Simulation summary

Crystal; Symmetry; Case; Method; Relative volume variation [%]
SrRhAg2F8; I-4m2, no. 119; at 2 GPa; DFT-r2SCAN; -2.103
NbMo3Se6Te2; P3m1; at 6 GPa; r2SCAN+D3(BJ); -9.081